First-principles data

With r2SCAN+rVV10 on a learned potential's paths, we obtain for Bi migration by the vacancy mechanism in BiSb3Te6 (R-3m) (charge: 3, path: the easiest) an energy barrier E_mig for migration confined to the ion's own sites of 1.80 eV.